- hexagonal SrRh3Sb2 (P6/mmm): r2SCAN crystallographic density Dx 8.70 g/cm^3, atomisation energy per atom 4.49 eV per atom, DOS(EF) 0.535 per eV per atom
- HgCdS2 (Ibam), gap: HSE06, wavelength: 589, thickness: 500: r2SCAN+rVV10 with independent particles and HSE06's gap, at 589 nm refractive index n at 589 nm (below the direct band gap) 2.68, refractive-index anisotropy Δn at 589 nm (when below the direct energy gap) 0.514